First-principles data

PET-OMat-S (machine-learned potential) predicts that Pb2CdS3 (#164) has a C44 of 25.21 GPa, a ν_VRH of 0.340, a longitudinal acoustic velocity (polycrystalline average) of 3.495 km/s, a transverse sound velocity vt of the polycrystalline aggregate of 1.720 km/s and an elastic Debye temperature θD of 197.0 K.
r²SCAN+rVV10 gives non-crystalline Hf0.78Ba0.22O1.78 (remark: a learned potential made the glass) an average Born dynamical charge of barium of 2.82 e, an average Born dynamical charge of hafnium of 4.75 e and an average Born dynamical charge of oxygen of -2.43 e.
DFT-r2SCAN predicts that Zn2InCr3S8 (#166) has a ΔHf of -0.99 eV per atom.
r²SCAN+U predicts that a neutral Bi-site vacancy (V_Bi) in β-BiFeO3 (Bi-rich) (remark: Another defect let the crystal relax to a form that is 4 meV per atom lower, so the crystal is unstable at 0 K) has a defect formation energy of 4.80 eV.
DFT-r2SCAN gives Ba5Sr2Au (#36) an atomic volume of 54.4 Å^3/atom.
DFT-r2SCAN predicts that YSc12In3 (#123) has an yttrium 4d density of states at the Fermi energy per eV per yttrium atom of 1.02, a scandium 3d density of states at the Fermi energy per eV per scandium atom of 0.74, an indium 5s density of states at the Fermi energy per eV per indium atom of 0.008 and an indium 5p density of states at the Fermi energy per eV per indium atom of 0.25.
PBE0 predicts that a pair made of substitutional Zn on the In site and substitutional Zn on the In site (Zn_In–Zn_In) in bixbyite In2O3 (#206) (remark: the host may rearrange around Zn_In–Zn_In(+1)) has a trap level Et − Ev (+/0) of 0.99 eV.
r²SCAN+rVV10 predicts that Na2AcPaSe4 (#10) has a dNN(Pa–Se) of 2.95 Å, a dNN(Na–Se) of 2.99 Å and a dNN(Ac–Se) of 3.08 Å.
DFT-r2SCAN predicts that the (001) face of Ca2InRhO6 (#14) (outermost layer O, subsurface Ca2O, from the bulk band edges) has a surface electron affinity χ of 3.95 eV.
DFT-r2SCAN predicts that InGaAl4P6 (#156) has a frequency of the lowest Γ-point optical mode (negative values denote imaginary frequencies) of 47.03 cm-1, an average κL at room temperature of 37.54 W m⁻¹ K⁻¹, a κph(300 K) perpendicular to the c axis of 47.85 W m⁻¹ K⁻¹ and a mean phonon thermal conductivity κph at room temperature, excluding phonon-isotope scattering of 37.87 W m⁻¹ K⁻¹.
DFT-r2SCAN gives TiCu4Al (#65) a second-order elastic constant C44 of 101 GPa, a second-order elastic constant C55 of 14.7 GPa and a second-order elastic constant C66 of 101 GPa.
DFT (LDA) predicts that MnCN2 (#194) (remark: not the ground state) has a net magnetic moment μ of 1.23 μB/atom.
DFT-r2SCAN gives SrMg2Sb2 (#164) a bulk modulus B of 41 GPa.
DFT-r2SCAN predicts that La2Pd4Ga3Sn (P-4m2) has a Re(ε) at 633 nm of -12 and an ε″(633 nm) of 14.
r²SCAN+rVV10 gives AgHg2GaTe4 (#31) a net magnetic moment μ of 0.00 μB/atom.
rVV10 predicts that laitakarite (Bi4Se2S) has a frequency of the lowest Γ-point optical mode (negative values denote imaginary frequencies) of 24.58 cm-1.